Simulation summary

- AgCsBr₂ [Cmcm], holes: HSE06 + SOC highest power factor over relaxation time (300 K) 22 ×10¹⁰ W/(m K² s), highest power factor over relaxation time (600 K) 42 ×10¹⁰ W/(m K² s), highest power factor over relaxation time (900 K) 56 ×10¹⁰ W/(m K² s)